Calculated properties

[rVV10] C26H12S8 (No. 2) (remark: doubtful): average electron effective mass = 2.96 m0
[r2SCAN+rVV10] Se2S (C2): ratio of bulk to shear moduli (K/G) = 1.90, longitudinal acoustic velocity = 2.85 km/s, transverse speed of sound = 1.58 km/s, mean sound velocity vm = 1.76 km/s, θD = 177 K, minimum lattice thermal conductivity = 0.38 W/m-K
[r2SCAN with HSE06 band edges] ZnBeGe2N4 (No. 82), substitutional manganese on the zinc site (Mn_Zn): zero-phonon transition energy for electron capture by the q = +1 defect = 2.60 eV, lattice relaxation energy for electron capture by the +1 charge state = 0.58 eV, average phonon energy for electron capture in charge state +1 = 78 meV, lower limit on the Huang–Rhys factor for electron capture by a center of charge +1 = 7.4, photoluminescence peak energy for radiative recombination of a conduction-band electron with the defect in charge state +1 = 2.02 eV
[r²SCAN] Sr2ErCu2GaO7 (No. 46): energy separation to the next valence band of the same spin = 0.00 eV